tetragonal MoMnN in P4/nmm, double counting: following, bands: pbesol, kelvin: 600
functional: PBEsol+DMFT at 600 K
DMFT magnetic-ion character of the band-edge states (lesser of the two edge values, 0 if there is no gap or a broad band defines it): 0.00 %

TaN in P-62m
functional: PBEsol+DMFT at 600 K
DMFT magnetic-ion character of the band-edge states (lesser of the two edge values, 0 if there is no gap or a broad band defines it): 0.00 %

tetragonal FeLaGeH in P4/nmm, double counting: fixed, bands: pbesol, kelvin: 600
functional: PBEsol+DMFT at 600 K with a fixed double counting
DMFT magnetic-ion character of the band-edge states (lesser of the two edge values, 0 if there is no gap or a broad band defines it): 0.00 %

hexagonal Ni₈LaSrB₂ in P6/mmm
functional: PBEsol+DMFT at 600 K with a fixed double counting
DMFT magnetic-ion character of the band-edge states (lesser of the two edge values, 0 if there is no gap or a broad band defines it): 0.00 %

trigonal TiHf₂N₃ in P3̄m1, double counting: following, bands: r2scan, kelvin: 600
functional: r2SCAN+DMFT at 600 K
DMFT magnetic-ion character of the band-edge states (lesser of the two edge values, 0 if there is no gap or a broad band defines it): 0.00 %

Ca7Ru2O12 in R32, double counting: following, bands: pbesol, kelvin: 600
functional: PBEsol+DMFT at 600 K
DMFT magnetic-ion character of the band-edge states (lesser of the two edge values, 0 if there is no gap or a broad band defines it): 49 %

orthorhombic lanthanum titanium trioxide in Pnma, double counting: following, bands: pbesol, kelvin: 600
functional: PBEsol+DMFT at 600 K
DMFT magnetic-ion character of the band-edge states (lesser of the two edge values, 0 if there is no gap or a broad band defines it): 0.00 %

C15 W₂Hf
functional: PBEsol+DMFT at 600 K with a fixed double counting
DMFT magnetic-ion character of the band-edge states (lesser of the two edge values, 0 if there is no gap or a broad band defines it): 0.00 %

HfTiN2 in R-3m
functional: r2SCAN+DMFT at 600 K
DMFT magnetic-ion character of the band-edge states (lesser of the two edge values, 0 if there is no gap or a broad band defines it): 0.00 %

tetragonal Al₈Mn₄Ca in I4/mmm, double counting: fixed, bands: pbesol, kelvin: 600
functional: PBEsol+DMFT at 600 K with a fixed double counting
DMFT magnetic-ion character of the band-edge states (lesser of the two edge values, 0 if there is no gap or a broad band defines it): 0.00 %
average long-lived magnetic moment of the Mn atoms from DMFT: 1.44 Bohr magnetons

tetragonal Pd₂NiFeAs₂ in P4̄m2
functional: PBEsol+DMFT at 600 K with a fixed double counting
DMFT magnetic-ion character of the band-edge states (lesser of the two edge values, 0 if there is no gap or a broad band defines it): 0.00 %

monoclinic Mn₂V₄C₅ in C2/m, double counting: fixed, bands: r2scan, kelvin: 600
functional: r2SCAN+DMFT at 600 K with a fixed double counting
DMFT magnetic-ion character of the band-edge states (lesser of the two edge values, 0 if there is no gap or a broad band defines it): 0.00 %

rhombohedral Os₄TaTi₅ in R3̄m, double counting: fixed, bands: r2scan, kelvin: 600
functional: r2SCAN+DMFT at 600 K with a fixed double counting
DMFT magnetic-ion character of the band-edge states (lesser of the two edge values, 0 if there is no gap or a broad band defines it): 0.00 %

Nb3Fe3C in Fd-3m, j: 0.2, double counting: fixed, bands: pbesol, kelvin: 600
functional: PBEsol+DMFT at 600 K with J = 0.2 eV and a fixed double counting
DMFT magnetic-ion character of the band-edge states (lesser of the two edge values, 0 if there is no gap or a broad band defines it): 0.00 %

hexagonal Ni₁₂Y₂Ge₇ in P6̄
functional: PBEsol+DMFT at 600 K with a fixed double counting
DMFT magnetic-ion character of the band-edge states (lesser of the two edge values, 0 if there is no gap or a broad band defines it): 0.00 %

TiSe in Pnma
functional: r2SCAN+DMFT at 600 K with a fixed double counting
DMFT magnetic-ion character of the band-edge states (lesser of the two edge values, 0 if there is no gap or a broad band defines it): 0.00 %

D019 SnFe₃, double counting: fixed, kelvin: 600
functional: r2SCAN+DMFT at 600 K with a fixed double counting
DMFT magnetic-ion character of the band-edge states (lesser of the two edge values, 0 if there is no gap or a broad band defines it): 0.00 %

orthorhombic ZnCoMg in Imma, double counting: fixed, bands: pbesol, kelvin: 600
functional: PBEsol+DMFT at 600 K with a fixed double counting
DMFT magnetic-ion character of the band-edge states (lesser of the two edge values, 0 if there is no gap or a broad band defines it): 0.00 %

rhombohedral ordered W₀.₈₇₅Mo₀.₁₂₅ in R3̄m
functional: r2SCAN+DMFT at 600 K with a fixed double counting
DMFT magnetic-ion character of the band-edge states (lesser of the two edge values, 0 if there is no gap or a broad band defines it): 0.00 %

hexagonal Cr₂GeB in P6₃/mmc, double counting: fixed, bands: pbesol, kelvin: 600
functional: PBEsol+DMFT at 600 K with a fixed double counting
DMFT magnetic-ion character of the band-edge states (lesser of the two edge values, 0 if there is no gap or a broad band defines it): 0.00 %

cubic Co₃Mn in Pm3̄m, double counting: fixed, bands: pbesol, kelvin: 600
functional: PBEsol+DMFT at 600 K with a fixed double counting
DMFT magnetic-ion character of the band-edge states (lesser of the two edge values, 0 if there is no gap or a broad band defines it): 0.00 %

cubic InTiCo₂ in Fm3̄m, double counting: fixed, bands: r2scan, kelvin: 600
functional: r2SCAN+DMFT at 600 K with a fixed double counting
DMFT magnetic-ion character of the band-edge states (lesser of the two edge values, 0 if there is no gap or a broad band defines it): 0.00 %

monoclinic Al₁₀Co₃Fe₇ in P2/m
functional: r2SCAN+DMFT at 600 K with a fixed double counting
DMFT magnetic-ion character of the band-edge states (lesser of the two edge values, 0 if there is no gap or a broad band defines it): 0.00 %